First-principles data

[r²SCAN] B2 AlNi in Pm3̄m, #221: distance to the convex hull = 0.0 meV atom⁻¹, cohesive energy per atom = 4.80 eV/atom, total DOS at the Fermi energy = 0.40 per eV per atom, unrenormalized Sommerfeld coefficient γ_0 = 1.88 mJ/(mol K²), theoretical density = 6.06 g/cm³ [measured: density = 5.9 g/cm³ (B2, approximate)]
[r²SCAN] Ga₂ZnAu₈ in P1̄, #2: distance to the convex hull = 12 meV atom⁻¹, cohesive energy per atom = 3.27 eV/atom, total DOS at the Fermi energy = 0.22 per eV per atom, unrenormalized Sommerfeld coefficient γ_0 = 5.6 mJ/(mol K²), theoretical density = 15.46 g/cm³, formation energy with SOC = -0.132 eV/atom
[r²SCAN] Pd2CuAu3 in Cmmm: distance to the convex hull = 20 meV atom⁻¹, cohesive energy per atom = 3.83 eV/atom, total DOS at the Fermi energy = 0.37 per eV per atom, unrenormalized Sommerfeld coefficient γ_0 = 5.22 mJ/(mol K²), theoretical density = 15.34 g/cm³, formation energy with SOC = -0.113 eV/atom
[PBEsol+DMFT] MoTa₂CB₂ in Pm, #6: electronic heat capacity coefficient = 5.094 mJ/(mol K²)